DFT results

When CdHgSTe (Cm) is calculated with DFT-HSE06, the calculated minimum vertical band gap is 0.638 eV and the hole effective mass (harmonic mean over directions) is 0.167 m_0.

We ran HSE06+SOC on electrons in MgSc2HfO6 (R3) and found that its Seebeck coefficient at 600 K and a carrier concentration of 1e+18 cm⁻³ is -853 μV/K, its Seebeck coefficient at 600 K and a carrier concentration of 1e+19 cm⁻³ is -655 μV/K, its Seebeck coefficient at 600 K and a carrier concentration of 1e+20 cm⁻³ is -457 μV/K and its Seebeck coefficient at 600 K and a carrier concentration of 1e+21 cm⁻³ is -260 μV/K.

When La6RhIr2N (R3) is calculated with DFT-r2SCAN, the formation energy per atom is -0.78 eV per atom.

When the (0 0 1) facet of barium hafnium oxide (Ba4Hf3O10) (I4/mmm) (O termination above Ba, from the bulk band edges) is calculated with DFT-HSE06, the surface EA is -0.51 eV.

We ran r2SCAN+rVV10 on Ag2HgSnS4 (I-42m) and found that its Ag 4d orbital occupancy per atom is 9.8, its barycentre of the filled part of the Ag 4d band referenced to the valence band edge Ev is -3.16 eV, its Hg 5d orbital occupancy per atom is 10, its barycentre of the filled part of the Hg 5d band referenced to the valence band edge Ev is -6.81 eV, its Sn 5s orbital occupancy per atom is 1.2 and its barycentre of the filled part of the Sn 5s band referenced to the valence band edge Ev is -8.95 eV.

When intermetallic Ba2Pt4Zn3In (P-4m2) is calculated with DFT-r2SCAN, the electric field gradient Vzz at Ba is -1.20 ×10²¹ V/m², the Ba-site field-gradient asymmetry parameter is 0.34, the magnitude of the Ba quadrupole coupling constant is 6.86 MHz, the highest-frequency Ba NQR line is 3.50 MHz, the electric field gradient Vzz at In is -0.49 ×10²¹ V/m² and the In-site field-gradient asymmetry parameter is 0.00.

When Pt incorporated on the Hf site in non-crystalline O-Hf (33.3 at.% Hf, balance O) (EF = E_VBM, μ_Pt = E(fcc Pt), μ_Hf = E(hcp Hf), energies per atom, average over sites) is calculated with DFT-r2SCAN (remark: the same calculation in HSE06 failed its lab check; a learned potential made the glass), the formation energy in charge state +1 is 9.98 eV, the formation energy in charge state 0 is 10.43 eV, the formation energy in charge state -1 is 12.40 eV, the formation energy in charge state -2 is 13.88 eV, the formation energy in charge state -3 is 17.04 eV and the formation energy in charge state -4 is 19.67 eV.

When a neutral H interstitial defect in cadmium zinc oxide (CdZn2O3) (Cc) (36-atom cell, chemical potentials of the pure elements) is calculated with MACE-MPA-0 (machine-learned potential), the energy of formation is 0.05 eV.

We ran DFT-r2SCAN on intermetallic Sc6Zr2Ag (P-62m) and found that its bulk modulus B0 is 68 GPa.

We ran r2SCAN+rVV10 with HSE06 band edges on Sc incorporated on the Mg sublattice in magnesium telluride (MgTe) (F-43m) and found that its number of unpaired electrons (q = +1) is 0.00 and its number of unpaired electrons (q = 0) is 1.

We ran DFT-HSE06 on a randomly mixed alloy of CuAlS0.5Se1.5 (I-42d) and found that its calculated band gap is 2.46 eV.

When Ga3In2Bi5 (I-4m2) is calculated with DFT-HSE06, the volume is 34.5 A^3/atom.

We ran GFN1-xTB (tight binding) on AlAsGa3P3 (Pmm2) and found that its volume is 22.4 A^3/atom.

When YCoH4 (Cmcm) is calculated with DFT-r2SCAN, the formation energy per atom is -0.53 eV per atom.

When sodium indium protactinium chloride (NaInPaCl6) (P-31c) is calculated with r2SCAN+rVV10, the local magnetic moment on Pa is 0.93 Bohr magnetons.

We ran DFT-HSE06 on In2Ga3Al3As8 (P3m1) and found that its calculated band gap is 1.16 eV.

When a neutral Hf vacancy in C2Hf2N5Ti5 (C2/m) (42-atom cell, chemical potentials of the pure elements) is calculated with SevenNet-0 (machine-learned potential), the energy of formation is 4.34 eV.

We ran DFT-r2SCAN on intermetallic MoPd9Cu2 (P4/mmm) and found that its avg. Bader charge (Mo) is 1.09 e, its avg. Bader charge (Pd) is -0.18 e and its avg. Bader charge (Cu) is 0.28 e.

When lutetium zirconium iron germanide (LuZrFeGe2) (C2/m) (cell parameters taken from ScZrFeGe2) is calculated with rev-vdW-DF2, the density of states N(E) averaged over approximately EF ± 0.2 eV is 0.678 states/eV per atom.

When a Sn vacancy in N4SiSnZn2 (Pmn21) is calculated with r2SCAN with HSE06 band edges, the number of unpaired electrons (q = +3) is 1, the number of unpaired electrons (q = +2) is 0.00, the number of unpaired electrons (q = 0) is 0.00, the number of unpaired electrons (q = -1) is 3, the number of unpaired electrons (q = -2) is 2 and the number of unpaired electrons (q = -3) is 1.

When lithium technetium oxide (Li5TcO6) (C2/m) is calculated with DFT-r2SCAN, the avg. Bader charge (Li) is 0.90 e, the avg. Bader charge (Tc) is 2.72 e and the avg. Bader charge (O) is -1.20 e.

We ran r2SCAN+SOC on Ti5VCo6 (Immm) and found that its hardness parameter κ is 0.21 and its net spin magnetization is 0.51 T.

When intermetallic CoNi5Cu4 (P4/mmm) (-2.4% uniaxial strain parallel to [100]) is calculated with DFT-r2SCAN, the calculated band gap is 0.00 eV.

We ran HSE06+BSE on As2O6Ra (P-31m) (+2.4% uniaxial strain parallel to [1-100]) and found that its lowest direct exciton binding energy is 0.718 eV and its refractive index at λ = 589 nm from the Bethe–Salpeter equation is 1.950.

When the (11-20) facet of magnesium zinc selenide (MgZnSe2) (R3m) (MgZnSe2 termination above MgZnSe2, from the bulk band edges) is calculated with r2SCAN+rVV10, the E_vac − E_VBM is 6.18 eV.

We ran r2SCAN+rVV10 on cesium uranium selenide (Cs5USe5) (C2/m) and found that its Cs 5p orbital occupancy per atom is 6.0, its barycentre of the filled part of the Cs 5p band referenced to the valence band edge Ev is -8.67 eV, its U 6d orbital occupancy per atom is 2.6, its U 5f orbital occupancy per atom is 2.8, its barycentre of the filled part of the U 5f band referenced to the valence band edge Ev is -0.63 eV and its Se 4p orbital occupancy per atom is 4.9.

We ran r2SCAN+D3(BJ)-ATM on Ca3CdO4 (Cmmm) and found that its calculated band gap is 3.35 eV.

When Cd4SSe2Te (I-4) is calculated with Stillinger-Weber (force field), the Hill-averaged shear modulus GH is 29.54 GPa, the Young's modulus (Voigt–Reuss–Hill average) is 74.58 GPa, the elastic stiffness coefficient c11 is 84.32 GPa, the elastic stiffness coefficient c12 is 36.03 GPa, the elastic stiffness coefficient c13 is 36.40 GPa and the elastic stiffness coefficient c33 is 83.88 GPa.

When N incorporated on the Se sublattice in Cd2MgSSe2 (Cmc21) (in the growth regime where the defect forms most readily) is calculated with r2SCAN+rVV10 with HSE06 band edges (remark: further charges may be stable), the formation energy with the Fermi level at midgap is 2.79 eV.

When In on Hg's site in Hg2P2O7·2H2O (P-1) (site 2i at 0.26 0.64 0.26, in equilibrium with the phases into which the crystal would decompose) is calculated with r2SCAN with HSE06 band edges (remark: further charges may be stable), the defect formation energy ΔHD,q (q = +1, EF = EV) is -1.75 eV and the defect formation energy ΔHD,q (q = 0, EF = EV) is 1.31 eV.

When GeLi2OS3Yb (Cm) is calculated with DFT-r2SCAN, the mn* at 7° to the bc-plane normal is 0.55 m_0, the electron effective mass along b is 0.66 m_0 and the electron mass 7° off the c-axis is 2.0 m_0.

When O4SiZr (I41/amd) (temperature: 300, grain: 20) is calculated with Boltzmann equation in r2SCAN, the average lattice thermal conductivity at room temperature from the Boltzmann transport equation with r2SCAN is 21.49 W/(m K), the lattice thermal conductivity along the least conductive direction at room temperature (BTE, r2SCAN) is 20.16 W/(m K), the κL,max/κL,min at room temperature (r2SCAN, BTE) is 1.20, the r2SCAN Boltzmann-equation mean phonon linewidth relative to frequency at room temperature is 0.89 %, the relative coherence contribution to the lattice thermal conductivity at room temperature (BTE, r2SCAN) is 1.68 % and the direction-averaged κL (r2SCAN, 300 K, 20 nm grains) is 7.4 W/(m K). Experimentally, it has a thermal conductivity of 5.7 W/(m K) (zircon, 293 K).